Computed values

Q: What does LDA give for barium palladium oxide (BaPdO3) [P6_3mc, No. 186]?
A: The conventional cell volume is 144.4 Å³ and the number of formula units Z is 2.

Q: What does MACE-MPA-0 (machine-learned potential) give for the Ti-Rh-Al compound TiRh2Al3 [P4/mmm, No. 123]?
A: The cell volume (6 atoms) is 87.00 Å³ and the volume per atom is 14.50 Å³.

Q: What does r²SCAN+U give for Mo2CrNiMgLi3O8 [C222, No. 21]?
A: The unit cell volume is 303.4 Å³ and the number of formula units Z is 2.

Q: What does r²SCAN give for europium silicide (Eu2Si) [Pnma, No. 62]?
A: The cell volume V is 347.3 Å³, the number of formula units Z is 4 and the volume per atom is 28.94 Å³.

Task: estimate the r²SCANh result for YTiTaO6 [P21/c].
Answer: unit-cell volume (36 atoms) 420.1 Å³ and volume per atom 11.67 Å³

Task: estimate the r²SCAN result for niobium beryllium carbide (Nb4BeC2) [Cmcm, No. 63].
Answer: unit-cell volume 367.4 Å³ and number of atoms in the cell 28

Task: estimate the GGA-PBEsol result for zinc yttrium oxide (ZnY2O4) [Cmcm, No. 63].
Answer: unit cell volume (28 atoms) 365.1 Å³ and volume per atom 13.04 Å³

Q: What does PBE+D3 give for CsRbO2 [Pmmn]?
A: The volume of the conventional unit cell is 585.6 Å³ and the number of formula units Z is 6.

Task: estimate the r²SCAN result for hafnium boride (Hf2B) [P-3m1, No. 164].
Answer: volume of the conventional unit cell (Z = 2) 97.92 Å³

Task: estimate the GGA-PBE result for Ga2Tl2SeTe3 [Fmm2, No. 42].
Answer: cell volume V 1002 Å³, number of formula units Z 4 and volume per atom 31.31 Å³

Q: What does PET-OMat-S (machine-learned potential) give for SnGePAs [R3m, No. 160]?
A: The unit cell volume (hexagonal axes) is 309.6 Å³ and the number of atoms in the cell is 12.

Q: What does r²SCAN+rVV10 give for the Ba-Zr-Pt compound BaZrPt2 [Pmmn, No. 59]?
A: The unit cell volume is 192.6 Å³, the number of formula units Z is 2 and the volume per atom is 24.07 Å³.

Task: estimate the r²SCAN result for the Ag-Ga compound Ag3Ga [P-6m2, No. 187].
Answer: cell volume 68.12 Å³ and number of formula units Z 1

Task: estimate the r²SCAN result for ScIrS3 [P-1].
Answer: volume of the conventional unit cell 582.6 Å³, number of formula units Z 6 and volume per atom 19.42 Å³

Q: What does r²SCAN give for niobium osmium boride (Nb2OsB2) [P4/mnc, No. 128]?
A: The cell volume V (Z = 4) is 238.8 Å³.

Task: estimate the SevenNet-0 (machine-learned potential) result for cadmium mercury selenide (Cd3HgSe4) [Pm-3m, No. 221].
Answer: conventional cell volume 193.2 Å³ and number of formula units Z 1

Q: What does SevenNet-l3i5 (machine-learned potential) give for palladium ruthenium nickel silicide (Pd3Ru2NiSi3) [Pm, No. 6]?
A: The volume of the conventional unit cell is 123.4 Å³ and the number of formula units Z is 1.

Task: estimate the r²SCANh result for manganese metasilicate [P2_1/c, No. 14].
Answer: volume of the unit cell 458.0 Å³ and number of atoms in the cell 40

Task: estimate the vdW-DF-C09 result for lanthanum lutetium aluminum oxide (LaLuAl2O6) [R3, No. 146].
Answer: cell volume (hexagonal axes) 316.3 Å³ and number of atoms in the cell 30

Task: estimate the AM05 result for P2Se5 [P21/c].
Answer: unit-cell volume 866.3 Å³ and number of atoms in the cell 28

Task: estimate the HSE result for TaLaSbO [P4/nmm, No. 129].
Answer: conventional cell volume (Z = 2) 170.6 Å³ and volume per atom 21.33 Å³

Q: What does r²SCAN give for the Ta-Be compound Ta2Be [I4/mcm, No. 140]?
A: The cell volume (12 atoms) is 176.6 Å³.

Task: estimate the MACE-MPA-0 (machine-learned potential) result for InN [P63/mmc].
Answer: volume of the unit cell (4 atoms) 52.61 Å³

Q: What does r²SCAN give for cesium rubidium cobalt oxide (Cs2RbCoO6) [Fm-3m, No. 225] (remark: doubtful)?
A: The cell volume V (Z = 4) is 764.8 Å³ and the volume per atom is 19.12 Å³.